First-principles data

When B₆Mn₂Y [Immm, no. 71] (no spin) is calculated with DFT-r2SCAN, the energy of formation is -0.50 eV/atom.

We ran PET-MAD-S 1.6 (machine-learned potential) on BeCdHgTe3 [Cm] and found that its energy of formation is -0.41 eV/atom.

We ran DFT-PBEsol on HgZn3SSe3 [Cm] and found that its energy of formation is -0.57 eV/atom.

When ordered Ba$_3$Mo$_{0.5}$W$_{0.5}$O$_6$ [R$\bar{3}$] is calculated with DFT-HSE06, the energy of formation is -2.62 eV/atom.

We ran r2SCAN0 on Bi2Si3O9 [P63/m] and found that its energy of formation is -2.47 eV/atom.

When AuSn [P2$_1$/m] is calculated with AM05 (remark: doubtful: it includes the strain energy of another functional's geometry), the energy of formation is -0.16 eV/atom. In experiments on AuSn (NiAs type, P63/mmc), the formation enthalpy is -30.1 kJ/mol, or -0.156 eV/atom (298 K).

When Nb2O3 [Pbcn] (no spin) is calculated with DFT-r2SCAN, the energy of formation is -2.56 eV/atom.

We ran DFT-r2SCAN on ordered Cs$_{0.75}$Na$_{0.25}$Pb [Cmcm] and found that its energy of formation is -0.40 eV/atom.

We ran DFT-HSE06 on Fe$_2$CoNi$_3$ [Cmmm] (remark: doubtful: it includes the strain energy of another functional's geometry) and found that its energy of formation is -0.23 eV/atom.

When LaAuO$_3$ [Ama2] is calculated with DFT-r2SCAN, the energy of formation is -2.09 eV/atom.

When chalcopyrite copper indium telluride is calculated with DFT-PBE, the energy of formation is -0.27 eV/atom. In the lab, it shows a formation enthalpy of -107.1 kJ/mol, or -0.2775 eV/atom.

When Rb$_2$Tb$_2$NpS$_6$ [C2/m] is calculated with r2SCAN+rVV10, the energy of formation is -2.09 eV/atom.